First-principles data

cubic gallium(III) arsenide, Mo at the Ga position by r2SCAN with HSE06 band edges -> no-phonon line energy for hole trapping by the defect in charge state 0 0.86 eV, lattice relaxation energy for hole capture by the 0 charge state 0.21 eV, mean phonon energy E_ph for capture of a hole by the 0 charge state 21 meV, Huang–Rhys factor S (lower bound, hole capture, q = 0) 10.1, classical activation barrier to radiationless hole capture at a centre of charge 0 0.49 eV, luminescence band maximum for radiative capture of a hole by the defect with charge 0 0.65 eV
monoclinic Sr₅Ga₆O₁₄ (P2₁/c, monoclinic), Mg at the Ga position, crystallographic site 4e, x/a = 0.27, y/b = 0.09, z/c = 0.75 by r2SCAN with HSE06 band edges -> zero-phonon line for electron capture in charge state 0 3.39 eV, relaxation energy for electron capture in charge state 0 1.38 eV, average phonon energy ⟨ħω⟩ for electron trapping at a defect of charge 0 51 meV, Huang–Rhys factor (lower bound) for electron capture in the 0 charge state 27.3, classical NMP barrier (e⁻ capture, initial charge state 0) 0.72 eV, E_em (radiative e⁻ capture, initial charge 0) 2.00 eV
orthorhombic zinc monoarsenide, S at the As position by r2SCAN with HSE06 band edges -> zero-phonon line for electron capture in charge state 0 0.51 eV, relaxation energy for electron capture in charge state 0 0.40 eV, average phonon energy ⟨ħω⟩ for electron trapping at a defect of charge 0 19 meV, Huang–Rhys factor (lower bound) for electron capture in the 0 charge state 20.6, classical NMP barrier (e⁻ capture, initial charge state 0) 0.01 eV
orthorhombic Ca₂Al₂Hf₂O₉ (Pbcn, orthorhombic), Sc at the Hf position by r2SCAN with HSE06 band edges -> zero-phonon line for electron capture in charge state 0 5.31 eV, relaxation energy for electron capture in charge state 0 1.29 eV, average phonon energy ⟨ħω⟩ for electron trapping at a defect of charge 0 64 meV, Huang–Rhys factor (lower bound) for electron capture in the 0 charge state 20.2, classical NMP barrier (e⁻ capture, initial charge state 0) 3.15 eV, E_em (radiative e⁻ capture, initial charge 0) 4.02 eV